First-principles data

Zr6ZnIn5 in Cmmm / r2SCAN / DOS at the Fermi level: 0.66 per eV per atom
monoclinic Mg₄Ni₂Ga₃ in No. 12 / r2SCAN / DOS at the Fermi level: 0.30 per eV per atom
SrGa2Al6 in P4/mmm / r2SCAN / DOS at the Fermi level: 0.37 per eV per atom
hexagonal Ni₄AlAs₃ in No. 187 / r2SCAN / DOS at the Fermi level: 0.60 per eV per atom
monoclinic WMo₃ in No. 8 / r2SCAN / DOS at the Fermi level: 0.47 per eV per atom
tetragonal Zr₂PdH₂ in No. 139 / r2SCAN / DOS at the Fermi level: 0.68 per eV per atom
tetragonal ThIr₂Zn₂ in No. 123 / r2SCAN / DOS at the Fermi level: 0.38 per eV per atom
tetragonal Mg₂TiAl₅ in No. 139 / r2SCAN / DOS at the Fermi level: 0.37 per eV per atom
cubic HfZrFeRh in No. 216 / r2SCAN / DOS at the Fermi level: 0.44 per eV per atom
orthorhombic LaY₂In in No. 44 / r2SCAN / DOS at the Fermi level: 0.85 per eV per atom
tetragonal Y₂MgSnN in No. 123 / r2SCAN / DOS at the Fermi level: 0.39 per eV per atom
tetragonal Sr₂MgPt₃As₄ in No. 115 / r2SCAN / DOS at the Fermi level: 0.24 per eV per atom
triclinic Ru₂Ga₁₃ in No. 2 / r2SCAN / DOS at the Fermi level: 0.25 per eV per atom
tetragonal LiPd₂Tl in No. 139 / r2SCAN / DOS at the Fermi level: 0.23 per eV per atom
hexagonal Hf₄BiAsP₂ in No. 187 / r2SCAN / DOS at the Fermi level: 0.21 per eV per atom
orthorhombic Ba₃Pd₂P₂ in No. 71 / r²SCAN+rVV10 / DOS at the Fermi level: 0.31 per eV per atom